| Crystal | Symmetry | Functional | Volume-normalized absorption cross section of a small nanosphere in water (400–700 nm) [μm²/μm³] | Volume-normalized absorption cross section of a small nanosphere in water (700–1350 nm) [μm²/μm³] |
|---|---|---|---|---|
| Au₆Ga₂Al intermetallic | C2/m | DFT-r2SCAN | 15 | 2.5 |
| Mg₂Zr intermetallic | Cmcm | DFT-r2SCAN | 14 | 4.0 |
| terbium copper silicide (TbCu₂Si₂) | I4/mmm | DFT-r2SCAN | 15 | 6.5 |
| Rh₄CuIn₃ intermetallic | P4/mmm | DFT-r2SCAN | 18 | 5.9 |
| palladium platinum antimonide (Pd₈PtSb₂) | C2/m | DFT-r2SCAN | 17 | 4.5 |
| silver arsenide (Ag₅As) | Amm2 | DFT-r2SCAN | 18 | 3.7 |
| Tl3WO7 | Cmcm | DFT-r2SCAN | 5.3 | 7.5 |
| Sc6NbIn5 | Cmmm | DFT-r2SCAN | 14 | 4.6 |
| NbRh₄Pt₄ intermetallic | I4/mmm | DFT-r2SCAN | 7.9 | 2.9 |
| Pt₃Au intermetallic | R3̄m | DFT-r2SCAN | 14 | 2.6 |
| Ba₄SI₄ | C2/m | r2SCAN+rVV10 | 6.1 | 27 |
| Mg₆Zn₆In intermetallic | Immm | DFT-r2SCAN | 5.3 | 1.3 |
| CaAuGaAl₂ intermetallic | I4mm | DFT-r2SCAN | 12 | 7.0 |
| Cu₃SnSeS₃ | Cm | DFT-r2SCAN | 11 | 14 |
| SrAuSn₄ intermetallic | Cmcm | DFT-r2SCAN | 13 | 3.4 |
| Ta₂Mn₃Al intermetallic | P6₃/mmc | DFT-r2SCAN | 12 | 3.7 |
| La₂Pd₇Al₁₂ intermetallic | P6̄ | DFT-r2SCAN | 15 | 5.3 |
| Zr₂AgGa₃ intermetallic | Cm | DFT-r2SCAN | 13 | 5.2 |
| MnCo₅ intermetallic | P6̄2m | DFT-r2SCAN | 13 | 4.1 |
| Ba2Pd2Al | Fdd2 | DFT-r2SCAN | 26 | 6.5 |
| NbRhPdPt intermetallic | I4̄m2 | DFT-r2SCAN | 6.4 | 4.0 |
| RuZn₂Ga intermetallic | P2₁/m | DFT-r2SCAN | 12 | 5.0 |
| Fe₃Pd₄Cu intermetallic | P4/mmm | DFT-r2SCAN | 15 | 4.9 |
| calcium yttrium sulfide (Ca₅YS₆) | C2/m | DFT-r2SCAN | 0.94 | 22 |
| CdPdBr5 | C2/c | r2SCAN+rVV10 | 20 | 11 |
| yttrium hafnium nitride (Y₅Hf₃N₈) | R3̄m | DFT-r2SCAN | 30 | 12 |
| calcium yttrium gallium oxide (CaY₂GaO) | P4/mmm | DFT-r2SCAN | 20 | 3.4 |
| palladium tin telluride (Pd₆Sn₂Te) | P6̄2m | DFT-r2SCAN | 22 | 5.2 |
| Hf₂Cu₂Ga₃ intermetallic | Cmcm | DFT-r2SCAN | 14 | 5.4 |
| BaPdAuBi2 | P21/m | r2SCAN+rVV10 | 20 | 8.4 |
| MgFe2B4 | Immm | DFT-r2SCAN | 16 | 4.2 |
| Mg₅Zn₆ intermetallic | Cmmm | DFT-r2SCAN | 6.4 | 2.6 |